Crystal  Symmetry  Case  Method  Remark  Lowest stable q [e]
wurtzite ZnO  P63mc  N on O's site  HSE06  shallow levels aren't counted  -1
monoclinic HfO2  P21/c  C on O's site next to Nb on Hf's site  HSE06  shallow levels aren't counted  -3